Computed values

Formula & Symmetry & Case & Functional & Result \\
\hline
BaYTe2F & #123 & at 300 kelvin & r2SCAN+rVV10 & cubic-to-harmonic force ratio in percent at classical thermal displacements 20; four-phonon share of heat-carrying phonon scattering in per cent 20; off-diagonal contribution to lattice thermal conductivity in percent 5 \\
Y4GeTe4 & #12 & at 300 kelvin & r2SCAN+rVV10 & cubic-to-harmonic force ratio in percent at classical thermal displacements 18; four-phonon share of heat-carrying phonon scattering in per cent 5; off-diagonal contribution to lattice thermal conductivity in percent 2 \\
CaMn2P2 & #164 & at 300 kelvin & DFT (r2SCAN) & cubic-to-harmonic force ratio in percent at classical thermal displacements 18; four-phonon share of heat-carrying phonon scattering in per cent 4; off-diagonal contribution to lattice thermal conductivity in percent 1 \\
Li2Sn(OH)6 & P21/c & at 300 K & DFT (r2SCAN) & cubic-to-harmonic force ratio in percent at classical thermal displacements 21 \\
Ba3Al2S6 & C2/c & at 600 K & r2SCAN+rVV10 & cubic-to-harmonic force ratio in percent at classical thermal displacements 27; four-phonon share of heat-carrying phonon scattering in per cent 14; off-diagonal contribution to lattice thermal conductivity in percent 34 \\
CuMg2V2O8 & #14 & at 300 kelvin & DFT (r2SCAN) & cubic-to-harmonic force ratio in percent at classical thermal displacements 16; four-phonon share of heat-carrying phonon scattering in per cent 6; off-diagonal contribution to lattice thermal conductivity in percent 8 \\
SmAlO3 perovskite & - & at 300 kelvin & DFT (r2SCAN) & cubic-to-harmonic force ratio in percent at classical thermal displacements 12; four-phonon share of heat-carrying phonon scattering in per cent 6; off-diagonal contribution to lattice thermal conductivity in percent 8 \\
BiScO4 & #13 & at 600 kelvin & DFT (r2SCAN) & cubic-to-harmonic force ratio in percent at classical thermal displacements 21; four-phonon share of heat-carrying phonon scattering in per cent 6; off-diagonal contribution to lattice thermal conductivity in percent 9 \\